defect chalcopyrite CdGa2Te4 [I-4] by r2SCAN+rVV10 => root-mean-square displacement of Cd along one axis at 298 K 0.134 angstrom, root-mean-square displacement of Ga along one axis at 298 K 0.119 angstrom, root-mean-square displacement of Te along one axis at 298 K 0.117 angstrom
Pb2ZrTiO6 [R3m, No. 160], Ti-site Ni (Ni(Ti)) by r2SCAN with HSE06 band edges => transition level ε(2+/0) measured down from the CBM 3.66 eV, transition level ε(0/1−) measured from the VBM 1.05 eV, transition level ε(0/1−) measured down from the CBM 2.83 eV, transition level ε(1−/2−) measured from the VBM 1.10 eV, transition level ε(1−/2−) measured down from the CBM 2.78 eV
BaLaAgSe2S [Cmcm], Y on Ba's site, in the growth that favours it most by r2SCAN+rVV10 with HSE06 band edges (remark: further charges may be stable) => defect formation enthalpy with the Fermi energy at midgap 1.57 eV
NiCoScF7 [C2/m, No. 12] by r2SCAN+U => maximum local magnetic moment 2.64 μ_B, magnetisation μ_0M 0.00 T, energy gain of the FM state over the most stable alternative spin configuration -5 meV per magnetic atom
Mn2Co3NiAu2N [Fmm2], -2.25% biaxial strain in the (001) plane by vdW-DF-cx => net magnetic moment μ 1.1 μB per atom
LaMgAuP2 [P3m1, No. 156] by DFT-r2SCAN => root-mean-square displacement of La along one axis at 298 K 0.079 angstrom, root-mean-square displacement of Mg along one axis at 298 K 0.097 angstrom, root-mean-square displacement of Au along one axis at 298 K 0.125 angstrom, root-mean-square displacement of P along one axis at 298 K 0.083 angstrom
K2CdTl3 [Cm, No. 8] by DFT-r2SCAN => real part ε_1 of the complex permittivity for 633 nm light 5.1, Im(ε) at 633 nm 17
Ba7Ge(BO3)6 [R-3, No. 148], calculated at 600 K by DFT-r2SCAN => κ_L ∥ a (within one 100 nm grain) 0.79 W/m·K, lattice contribution to the thermal conductivity along b within one grain of size 100 nm 0.79 W/m·K, c-axis κ_ph within one 100 nm crystallite 0.85 W/m·K